| crystal | space group | method | result |
|---|---|---|---|
| C24H31KN4O16 | P-1 | r²SCAN+rVV10 shifted to the HSE06 gap | n(589 nm) at 32° from the a axis 1.53; refractive index at 589 nm at 41° to the c axis 1.85; refractive index at 589 nm in a direction 39° from the b axis 2.05 |
| orthorhombic KGdF$_{4}$ | - | HSE06 hybrid DFT | calculated band gap 9.42 eV |